Simulation summary

We ran PBEsol+D3 on the (010) surface of Ba5Bi2O2 (space group C2/m) (11.1 Å film) (remark: doubtful: it includes the strain energy of another functional's geometry) and found that its surface energy γ is 0.66 J/m2.
We ran r²SCAN+rVV10 on the BaLaO (101) surface (space group P4/nmm) (top layer La, then O) and found that its surface energy γ is 0.57 J/m2.
When the (100) surface of ThSi (space group Pnma) (ending in Th over Si) is calculated with r²SCAN, the surface energy γ is 1.74 J/m2.
When the Ca$_3$Zn$_3$Ga$_2$ (041) surface (space group Cmcm) is calculated with r²SCAN, the surface energy γ is 0.76 J/m2.
When the Pd$_{13}$B$_2$ (01$\bar{2}$) surface (space group P$\bar{1}$) is calculated with r²SCAN, the surface energy γ is 1.74 J/m2.
We ran MACE-MPA-0 (machine-learned potential) on the IrBiO$_4$ (001) surface (space group P2$_1$/c) (7.3 Å thick layer) and found that its surface energy γ is 0.59 J/m2.
When the perovskite CaHfS$_3$ (100) surface (3.5 Å thick layer) is calculated with PBEsol, the surface energy γ is 1.06 J/m2.
We ran r²SCAN on the InRhF$_6$ (01$\bar{1}$5) surface (space group R$\bar{3}$) and found that its surface energy γ is 1.06 J/m2.
When the CuHg$_2$AlSe$_4$ (101) surface (space group I$\bar{4}$) is calculated with r²SCAN+rVV10 (remark: may be polar), the surface energy γ is 0.52 J/m2.
We ran r²SCAN+rVV10 on the Mn$_2$Ga$_2$Se$_5$ (0001) surface (space group P$\bar{3}$m1) and found that its surface energy γ is 0.13 J/m2.
We ran r²SCAN on the Na$_6$CoSe$_4$ (11$\bar{2}$0) surface (space group P6$_3$mc) (top layer Na (out of NaSe), then Se (out of NaSe) and Na) and found that its surface energy γ is 0.37 J/m2.
We ran r²SCAN on the (001) face of parawollastonite (CaSiO$_3$) (space group P2$_1$/c) (top layer O, then Ca and SiO) and found that its surface energy γ is 0.79 J/m2.